Y-Sc-Ir-Ag compound YScIrAg [F-43m] / r2SCAN / Im ε_inter at ħω = 0.5 eV 42 / Im ε_inter at ħω = 0.75 eV 49 / Im ε_inter at ħω = 1 eV 25 / Im ε_inter at ħω = 1.25 eV 12 / Im ε_inter at ħω = 1.5 eV 9.5 / Im ε_inter at ħω = 2 eV 12
zirconium platinum antimonide (ZrPtSb) [Pnma] / r2SCAN / Im ε_inter at ħω = 3 eV 15 / Im ε_inter at ħω = 5 eV 9.4
barium yttrium boride (Ba3YB24) [P4/mmm] / r2SCAN / Im ε_inter at ħω = 0.5 eV 1.7 / Im ε_inter at ħω = 0.75 eV 13 / Im ε_inter at ħω = 1 eV 5.9 / Im ε_inter at ħω = 1.25 eV 1.7 / Im ε_inter at ħω = 1.5 eV 0.97 / Im ε_inter at ħω = 2 eV 1.2
Mg-Zn compound Mg2Zn5 [Ibam] / r2SCAN / Im ε_inter at ħω = 3 eV 9.5 / Im ε_inter at ħω = 5 eV 1.8